r2SCAN+rVV10 gives SrAsS3 (No. 1) a shear modulus of 7.2 GPa, a Young's modulus of 19.7 GPa, a Poisson ratio of 0.37, a density of 3.12 g/cm³, a hydrostatic bulk modulus of 22.9 GPa and a universal anisotropy index of 6.5.
r2SCAN predicts that Li2ThN2 (No. 164) has a shear modulus of 65 GPa and a Young's modulus of 165 GPa.